Task: estimate the HSE06 result for LiIrSn₂O₆ (R3, #146).
Answer: volume 11 Å³ per atom